First-principles data

r2SCAN predicts that Ba2Al3 (space group C2/c) has a mean Bader basin volume V_Bader of Ba of 31.6 Å³ and a mean Bader basin volume V_Bader of Al of 31.2 Å³.
r2SCAN predicts that La3CuAg2In3 (space group P-62m) has a mean Bader basin volume V_Bader of La of 24.2 Å³, a mean Bader basin volume V_Bader of Cu of 18.9 Å³, a mean Bader basin volume V_Bader of Ag of 27.0 Å³ and a mean Bader basin volume V_Bader of In of 27.0 Å³.
r2SCAN predicts that La2CuAl3 (space group P63/mmc) has a mean Bader basin volume V_Bader of La of 23.3 Å³, a mean Bader basin volume V_Bader of Cu of 20.7 Å³ and a mean Bader basin volume V_Bader of Al of 20.2 Å³.
r2SCAN predicts that K3Bi2PaO9 (space group P-3m1) has a mean Bader basin volume V_Bader of K of 17.7 Å³, a mean Bader basin volume V_Bader of Bi of 12.4 Å³, a mean Bader basin volume V_Bader of Pa of 15.2 Å³ and a mean Bader basin volume V_Bader of O of 14.9 Å³.
r2SCAN predicts that V4SnSiC2 (space group P-6m2) has a mean Bader basin volume V_Bader of V of 9.2 Å³, a mean Bader basin volume V_Bader of Sn of 22.0 Å³, a mean Bader basin volume V_Bader of Si of 17.3 Å³ and a mean Bader basin volume V_Bader of C of 11.1 Å³.
r2SCAN gives Nb4C2BiS (space group P-6m2) a mean Bader basin volume V_Bader of Nb of 13.1 Å³, a mean Bader basin volume V_Bader of C of 11.9 Å³, a mean Bader basin volume V_Bader of Bi of 26.7 Å³ and a mean Bader basin volume V_Bader of S of 19.1 Å³.
r²SCAN+rVV10 predicts that Na3Ce3PaS8 (space group R-3m) has a mean Bader basin volume V_Bader of Na of 9.5 Å³, a mean Bader basin volume V_Bader of Ce of 20.6 Å³, a mean Bader basin volume V_Bader of Pa of 19.9 Å³ and a mean Bader basin volume V_Bader of S of 34.5 Å³.
r2SCAN predicts that Sr3Au2Ga3 (space group Cmcm) has a mean Bader basin volume V_Bader of Sr of 20.8 Å³, a mean Bader basin volume V_Bader of Au of 33.4 Å³ and a mean Bader basin volume V_Bader of Ga of 28.8 Å³.
r²SCAN+rVV10 gives Sr3GeO (space group Imma) a mean Bader basin volume V_Bader of Sr of 20.2 Å³, a mean Bader basin volume V_Bader of Ge of 50.2 Å³ and a mean Bader basin volume V_Bader of O of 16.2 Å³.
r2SCAN predicts that Hf6Al2N (space group Fm-3m) has a mean Bader basin volume V_Bader of Hf of 18.4 Å³, a mean Bader basin volume V_Bader of Al of 22.3 Å³ and a mean Bader basin volume V_Bader of N of 11.8 Å³.
r²SCAN+U+rVV10 gives MnSb2H4F16 (space group P-1) a mean Bader basin volume V_Bader of Mn of 10.0 Å³, a mean Bader basin volume V_Bader of Sb of 8.2 Å³, a mean Bader basin volume V_Bader of H of 0.9 Å³ and a mean Bader basin volume V_Bader of F of 15.0 Å³.
r²SCAN+rVV10 gives PtZr6Br15 (space group Im-3m) a mean Bader basin volume V_Bader of Pt of 29.1 Å³, a mean Bader basin volume V_Bader of Zr of 13.7 Å³ and a mean Bader basin volume V_Bader of Br of 34.3 Å³.
r2SCAN predicts that UZrRh6 (space group P4/mmm) has a mean Bader basin volume V_Bader of U of 16.1 Å³, a mean Bader basin volume V_Bader of Zr of 12.1 Å³ and a mean Bader basin volume V_Bader of Rh of 16.0 Å³.
r2SCAN predicts that CaPt2GeSi (space group P4/nmm) has a mean Bader basin volume V_Bader of Ca of 13.2 Å³, a mean Bader basin volume V_Bader of Pt of 24.4 Å³, a mean Bader basin volume V_Bader of Ge of 16.3 Å³ and a mean Bader basin volume V_Bader of Si of 12.0 Å³.
r²SCAN+rVV10 gives AgTi2Te4 (space group P-1) a mean Bader basin volume V_Bader of Ag of 19.5 Å³, a mean Bader basin volume V_Bader of Ti of 11.4 Å³ and a mean Bader basin volume V_Bader of Te of 34.7 Å³.
r²SCAN+rVV10 gives Ti2Se2S (space group R-3m) a mean Bader basin volume V_Bader of Ti of 9.6 Å³, a mean Bader basin volume V_Bader of Se of 28.0 Å³ and a mean Bader basin volume V_Bader of S of 20.5 Å³.